Computed values

1. FrTlCl$_{3}$ (#148): r2SCAN+rVV10 electron density of states mass 0.75 m_e, effective density of conduction states at 300 K 1.6e+19 per cm³, distance to the next conduction band 4.12 eV, hole mass 0.64 m_e, hole density of states mass 3.5 m_e, effective density of valence states at 300 K 1.6e+20 per cm³
2. NaPb$_{2}$LaS$_{4}$ (#139): r2SCAN+rVV10 electron density of states mass 0.42 m_e, effective density of conduction states at 300 K 6.7e+18 per cm³, distance to the next conduction band 0.26 eV, hole mass 0.19 m_e, hole density of states mass 0.28 m_e, effective density of valence states at 300 K 3.8e+18 per cm³